Computed values

Within strained cells' stresses (r2SCAN), Os2HfSi (Fm-3m) (temperature: 900, bands: hse06, carriers: holes, doping: 19) is found to have a longitudinal modulus, as AMSET was given it of 431 GPa.

Within strained cells' stresses (r2SCAN), α-Mg2V2O7 (P21/c) is found to have a longitudinal modulus, as AMSET was given it of 178 GPa.

Within strained cells' stresses (r2SCAN+D4), Sb4Te3S3 (R3m) is found to have a longitudinal modulus, as AMSET was given it of 53 GPa.